Calculated properties

[hybrid DFT (HSE06)] Zr3Ru3Ge2Si [P-62m, hexagonal]: unit cell volume = 144.4 Å³, number of atoms in the cell = 9, volume per atom = 16.04 Å³
[hybrid DFT (HSE06)] MgHg2Te3 [Imm2, orthorhombic]: conventional cell volume = 417.6 Å³, number of formula units Z = 2